{"formula": "Ga2InY2", "sg": "P4/mbm", "xc": "r2SCAN meta-GGA", "reflectance (450 nm) [%]": 57, "reflectance (550 nm) [%]": 49, "reflectance (633 nm) [%]": 50, "reflectance (650 nm) [%]": 51}
{"formula": "Pnma ScAlO3(100) on P3221 SiO2(01-11)", "xc": "r2SCAN+rVV10", "shortest distance across [Å]": 1.60}
{"formula": "Cmc21 BaZnF4(010) on P63/mmc BN(0001)", "xc": "r2SCAN+rVV10", "work of separation [J/m²]": 0.31, "shortest distance across [Å]": 2.60, "interface dipole [eV]": -0.01}
{"formula": "AlV6Sb", "sg": "Pm-3", "xc": "r2SCAN meta-GGA", "electrons per atom (filled shells, Sb 5p)": 3.7, "band centre from the Fermi level (filled shells, Sb 5p) [eV]": -4.37}
{"formula": "FeVP2O8F2", "sg": "P-1", "xc": "r2SCAN+U", "largest spin moment within a sphere [μB]": 4.06}
{"formula": "ZnPt14V", "sg": "P4/mmm", "xc": "HSE06 hybrid DFT", "density of states within about 0.4 eV of the Fermi level [states/eV per atom]": 0.778}
{"formula": "Cs2KRbPt2C4", "sg": "Cm", "xc": "DFT-LDA", "remark": "doubtful: it includes the strain energy of another functional's geometry", "energy of mixing from CsRbPtC2 and CsKPtC2 in the P3m1 structure [meV/atom]": -0.168}
{"formula": "NbSBr", "sg": "F-43m", "xc": "r2SCAN meta-GGA", "field gradient Vzz (Nb) [×10²¹ V/m²]": 6.09, "field gradient's asymmetry (Nb)": 0.00, "quadrupole coupling size (Nb) [MHz]": 47.2, "highest NQR line (Nb) [MHz]": 7.86, "field gradient Vzz (S) [×10²¹ V/m²]": -1.71, "field gradient's asymmetry (S)": 0.00}
{"formula": "MoPt6In", "sg": "P4/mmm", "xc": "r2SCAN meta-GGA", "nearest neighbours (Mo–Pt) [Å]": 2.75, "nearest neighbours (Pt–Pt) [Å]": 2.75, "nearest neighbours (Pt–In) [Å]": 2.81}
{"formula": "AlAu4Ca", "sg": "Cmcm", "xc": "r2SCAN meta-GGA", "field gradient Vzz (Ca) [×10²¹ V/m²]": -1.21, "field gradient's asymmetry (Ca)": 0.74, "quadrupole coupling size (Ca) [MHz]": 1.19, "highest NQR line (Ca) [MHz]": 0.240, "field gradient Vzz (Al) [×10²¹ V/m²]": 1.84, "field gradient's asymmetry (Al)": 0.94}
{"formula": "Ni3FeNb2", "sg": "P63/mmc", "case": "neutral V_{Fe}, Fe-rich", "xc": "r2SCAN meta-GGA", "formation energy [eV]": 2.24}
{"formula": "AlAgGeTe4", "sg": "I-4", "xc": "an optimally tuned hybrid (PBE-based)", "tuned share of exact exchange at short range [%]": 29.9, "spread of the Wannier function that it's tuned on [Å²]": 3.20}
{"formula": "C5H8Cl8N6O4P6", "sg": "P-1", "xc": "r2SCAN+rVV10", "energy above hull [meV/atom]": 194, "cohesive energy [eV/atom]": 4.14, "density [g/cm³]": 2.05}
{"formula": "GaMnCuSe3", "sg": "Cm", "xc": "r2SCAN meta-GGA", "nearest neighbours (Ga–Se) [Å]": 2.38, "nearest neighbours (Cu–Se) [Å]": 2.39, "nearest neighbours (Mn–Se) [Å]": 2.51}
{"formula": "TaHSe2", "sg": "R3m", "xc": "r2SCAN + SOC", "valence spin splitting [meV]": 2, "conduction spin splitting [meV]": 150}
{"formula": "Ta3SiC2", "sg": "P63/mmc", "xc": "r2SCAN meta-GGA", "nearest neighbours (Ta–C) [Å]": 2.19, "nearest neighbours (Ta–Si) [Å]": 2.66}
{"formula": "TcPb3O6", "sg": "Cmc21", "xc": "r2SCAN+rVV10", "electrons per atom (filled shells, Pb 6s)": 1.8, "band centre from the valence band top (filled shells, Pb 6s) [eV]": -7.11, "electrons per atom (filled shells, Pb 6p)": 1.0, "band centre from the valence band top (filled shells, Pb 6p) [eV]": -4.30, "electrons per atom (filled shells, Tc 4d)": 4.5, "band centre from the valence band top (filled shells, Tc 4d) [eV]": -6.33}
{"formula": "Ga4MnO8", "sg": "C2/m", "xc": "r2SCAN+U", "mean spins with what they induce (Mn) [μB]": 3}
{"formula": "SrHfTeO6", "sg": "P312", "xc": "N12", "remark": "without LO-TO splitting", "highest zone-center phonon frequency [cm⁻¹]": 686}
{"formula": "GaNiTm", "sg": "Pnma", "xc": "r2SCAN meta-GGA", "states at the Fermi level [per eV per atom]": 0.54}
{"formula": "PtNaCsP2", "sg": "Cmcm", "xc": "r2SCAN + SOC", "valence spin splitting [meV]": 0.00, "valence spin splitting coefficient α [eV Å]": 0.00, "conduction spin splitting [meV]": 0.00, "conduction spin splitting coefficient α [eV Å]": 0.00}
{"formula": "zinc-blende BeSe", "case": "Ir_{Be}, 1 of 27 replaced", "xc": "r2SCAN+D3(BJ)", "computed widest gap near the Fermi level [eV]": 0.926, "computed gap between filled and empty levels [eV]": 0.638, "experiment": "undoped BeSe (adamantine, F-43m): band gap 4.3 eV (300 K)"}
{"formula": "OsPS", "sg": "P21/c", "xc": "HSE06 + SOC", "undoped Seebeck coefficient (900 K) [μV/K]": 30}
{"formula": "Cu3SrO4", "sg": "Cmmm", "case": "uniaxial strain ∥ [010]: -1.5%", "xc": "DFT (PBEsol)", "net magnetic moment [μB per atom]": 0.04}